Crystal	Symmetry	Theory	Unit-cell volume (Z = 2) [Å³]
tetragonal Fe4Ge2Ho	P42/mnm	DFT-PBE	197.4